Formula & Symmetry & Theory & States at the Fermi level [per eV per atom] \\
\hline
tetragonal Pt$_9$CrZr$_2$ & P4/mmm & r2SCAN & 0.68 \\